With r²SCAN+rVV10 shifted to the HSE06 gap, we obtain for cubic Cs2AgGdBr6 (Fm-3m) an energy at which direct absorption first reaches 10 per micrometre of 5.79 eV, an optical absorption coefficient for vertical transitions at a wavelength of 589 nm of 0.00 per μm and an ideal solar cell efficiency η (thickness L = 0.5 μm, direct absorption) of 0.0 %. Calculations on cubic Mg6TiO8 (Fm-3m) with r²SCAN shifted to the HSE06 gap yield an energy at which direct absorption first reaches 10 per micrometre of 5.54 eV, an optical absorption coefficient for vertical transitions at a wavelength of 589 nm of 0.00 per μm and an ideal solar cell efficiency η (thickness L = 0.5 μm, direct absorption) of 0.0 %. Calculations on RbNa3Ca4Br12 (Im-3) with r²SCAN+rVV10 shifted to the HSE06 gap yield an energy at which direct absorption first reaches 10 per micrometre of 6.37 eV, an optical absorption coefficient for vertical transitions at a wavelength of 589 nm of 0.00 per μm and an ideal solar cell efficiency η (thickness L = 0.5 μm, direct absorption) of 0.0 %. With r²SCAN shifted to the HSE06 gap, we obtain for Cs4CaHg3F12 (Im-3m) an energy at which direct absorption first reaches 10 per micrometre of 5.30 eV, an optical absorption coefficient for vertical transitions at a wavelength of 589 nm of 0.00 per μm and an ideal solar cell efficiency η (thickness L = 0.5 μm, direct absorption) of 0.0 %. With r²SCAN shifted to the HSE06 gap, we obtain for monoclinic FeCr2Se4 (C2/m) an energy at which direct absorption first reaches 10 per micrometre of 1.56 eV. With r²SCAN shifted to the HSE06 gap, we obtain for sodalite-type Sr4Al6O12S an energy at which direct absorption first reaches 10 per micrometre of 5.76 eV, an optical absorption coefficient for vertical transitions at a wavelength of 589 nm of 0.00 per μm and an ideal solar cell efficiency η (thickness L = 0.5 μm, direct absorption) of 0.0 %. Calculations on RbBiOsO6 (P312) with r²SCAN shifted to the HSE06 gap yield an energy at which direct absorption first reaches 10 per micrometre of 1.37 eV, an optical absorption coefficient for vertical transitions at a wavelength of 589 nm of 53 per μm and an ideal solar cell efficiency η (thickness L = 0.5 μm, direct absorption) of 28.7 %. Calculations on cubic KBiF6 (Ia-3) with r²SCAN shifted to the HSE06 gap yield an energy at which direct absorption first reaches 10 per micrometre of 5.86 eV, an optical absorption coefficient for vertical transitions at a wavelength of 589 nm of 0.00 per μm and an ideal solar cell efficiency η (thickness L = 0.5 μm, direct absorption) of 0.0 %. With r²SCAN shifted to the HSE06 gap + SOC, we obtain for cubic Fr2NaYF6 (Fm-3m) an energy at which direct absorption first reaches 10 per micrometre of 9.12 eV, an optical absorption coefficient for vertical transitions at a wavelength of 589 nm of 0.00 per μm and an ideal solar cell efficiency η (thickness L = 0.5 μm, direct absorption) of 0.0 %. With r²SCAN shifted to the HSE06 gap, we obtain for La17Al4Ge9N33 (F-43m) an energy at which direct absorption first reaches 10 per micrometre of 3.44 eV, an optical absorption coefficient for vertical transitions at a wavelength of 589 nm of 0.00 per μm and an ideal solar cell efficiency η (thickness L = 0.5 μm, direct absorption) of 4.7 %. Calculations on cubic Tl3TaS4 (I-43m) with r²SCAN+rVV10 shifted to the HSE06 gap yield an energy at which direct absorption first reaches 10 per micrometre of 3.51 eV, an optical absorption coefficient for vertical transitions at a wavelength of 589 nm of 0.00 per μm and an ideal solar cell efficiency η (thickness L = 0.5 μm, direct absorption) of 1.6 %. Calculations on γ-Ag2WO4 (Fd-3m) with r²SCAN shifted to the HSE06 gap yield an energy at which direct absorption first reaches 10 per micrometre of 4.95 eV, an optical absorption coefficient for vertical transitions at a wavelength of 589 nm of 0.00 per μm and an ideal solar cell efficiency η (thickness L = 0.5 μm, direct absorption) of 0.0 %.